r²SCAN run on MgCoZn [#74] finished: unit cell volume = 173.2 Å³, number of formula units Z = 4